First-principles data

1. CsNH<sub>2</sub>SO<sub>3</sub> (P2<sub>1</sub>/c): r²SCAN r2SCAN gap without the coupling 5.97 eV
2. Cd(H<sub>2</sub>PO<sub>4</sub>)<sub>2</sub>·2H<sub>2</sub>O (P2<sub>1</sub>/c): r²SCAN r2SCAN gap without the coupling 5.20 eV
3. Sr<sub>4</sub>NiO<sub>6</sub> (R-3c): r²SCAN r2SCAN gap without the coupling 1.59 eV
4. PbMgSi<sub>2</sub>O<sub>6</sub> (C2/c): r²SCAN r2SCAN gap without the coupling 4.39 eV
5. SrYIn (Pnma): r²SCAN r2SCAN gap without the coupling 0.07 eV
6. KNaHfF6 (P-31c): r²SCAN r2SCAN gap without the coupling 8.08 eV
7. K<sub>2</sub>CdBe<sub>2</sub>S<sub>4</sub> (C2/m): r²SCAN r2SCAN gap without the coupling 2.78 eV
8. Ac<sub>3</sub>SbN<sub>2</sub> (Cmcm): r²SCAN r2SCAN gap without the coupling 1.28 eV
9. Rb<sub>2</sub>Tl<sub>2</sub>Se<sub>2</sub>S (C2/m): r²SCAN r2SCAN gap without the coupling 0.32 eV
10. CaHf<sub>7</sub>O<sub>15</sub> (P1): r²SCAN r2SCAN gap without the coupling 4.72 eV
11. C<sub>11</sub>H<sub>16</sub>O<sub>5</sub> (P-1): r²SCAN r2SCAN gap without the coupling 3.89 eV
12. half-Heusler NbRuSb (F-43m): r²SCAN r2SCAN gap without the coupling 0.57 eV